Calculated properties

formula & space group & method & result \\
\hline
Ti$_4$GaSnN$_2$ & No. 187 & r2SCAN meta-GGA & ε″ (interband, 3 eV) 13; ε″ (interband, 5 eV) 12 \\
ZrTa$_3$Ru$_4$ & No. 47 & r2SCAN meta-GGA & ε″ (interband, 0.5 eV) 110; ε″ (interband, 0.75 eV) 50; ε″ (interband, 1 eV) 29; ε″ (interband, 1.25 eV) 22; ε″ (interband, 1.5 eV) 17; ε″ (interband, 2 eV) 18 \\
W$_3$RuIr$_2$ & No. 123 & r2SCAN meta-GGA & ε″ (interband, 3 eV) 23; ε″ (interband, 5 eV) 15 \\
Sc4PdCu2Al & R-3m & r2SCAN meta-GGA & ε″ (interband, 0.5 eV) 68; ε″ (interband, 0.75 eV) 41; ε″ (interband, 1 eV) 26; ε″ (interband, 1.25 eV) 16; ε″ (interband, 1.5 eV) 13; ε″ (interband, 2 eV) 11 \\
Pt9ZnIn2 & P4/mmm & r2SCAN meta-GGA & ε″ (interband, 0.5 eV) 31; ε″ (interband, 0.75 eV) 30; ε″ (interband, 1 eV) 30; ε″ (interband, 1.25 eV) 25; ε″ (interband, 1.5 eV) 26; ε″ (interband, 2 eV) 42 \\
Ca$_5$Au$_4$Bi & No. 123 & r2SCAN meta-GGA & ε″ (interband, 0.5 eV) 60; ε″ (interband, 0.75 eV) 19; ε″ (interband, 1 eV) 8.0; ε″ (interband, 1.25 eV) 6.4; ε″ (interband, 1.5 eV) 6.6; ε″ (interband, 2 eV) 6.5 \\
Pd8In2S & Immm & r2SCAN meta-GGA & ε″ (interband, 0.5 eV) 59; ε″ (interband, 0.75 eV) 36; ε″ (interband, 1 eV) 29; ε″ (interband, 1.25 eV) 28; ε″ (interband, 1.5 eV) 24; ε″ (interband, 2 eV) 20 \\
La2Ni4InSn3 & P-4m2 & r2SCAN meta-GGA & ε″ (interband, 3 eV) 8.9; ε″ (interband, 5 eV) 7.6 \\
Zr$_2$GaAl$_2$ & No. 43 & r2SCAN meta-GGA & ε″ (interband, 0.5 eV) 55; ε″ (interband, 0.75 eV) 25; ε″ (interband, 1 eV) 26; ε″ (interband, 1.25 eV) 25; ε″ (interband, 1.5 eV) 24; ε″ (interband, 2 eV) 20 \\
Ca2IrInC & P4/mmm & r2SCAN meta-GGA & ε″ (interband, 3 eV) 7.2; ε″ (interband, 5 eV) 4.7 \\
MoRu$_4$Al$_3$ & No. 123 & r2SCAN meta-GGA & ε″ (interband, 0.5 eV) 20; ε″ (interband, 0.75 eV) 19; ε″ (interband, 1 eV) 15; ε″ (interband, 1.25 eV) 13; ε″ (interband, 1.5 eV) 22; ε″ (interband, 2 eV) 26 \\
LaNbB4 & P6/mmm & r2SCAN meta-GGA & ε″ (interband, 0.5 eV) 32; ε″ (interband, 0.75 eV) 33; ε″ (interband, 1 eV) 36; ε″ (interband, 1.25 eV) 32; ε″ (interband, 1.5 eV) 27; ε″ (interband, 2 eV) 24 \\
ordered Sr$_{0.2}$Ca$_{0.8}$Zn & No. 123 & r2SCAN meta-GGA & ε″ (interband, 3 eV) 5.3; ε″ (interband, 5 eV) 4.2 \\
Ta$_2$Ni$_2$Ga & No. 65 & r2SCAN meta-GGA & ε″ (interband, 0.5 eV) 57; ε″ (interband, 0.75 eV) 38; ε″ (interband, 1 eV) 30; ε″ (interband, 1.25 eV) 30; ε″ (interband, 1.5 eV) 27; ε″ (interband, 2 eV) 23 \\
TaFe$_4$ & No. 87 & r2SCAN meta-GGA & ε″ (interband, 3 eV) 19; ε″ (interband, 5 eV) 11 \\
CaMgNi & No. 189 & r2SCAN meta-GGA & ε″ (interband, 3 eV) 6.8; ε″ (interband, 5 eV) 2.2 \\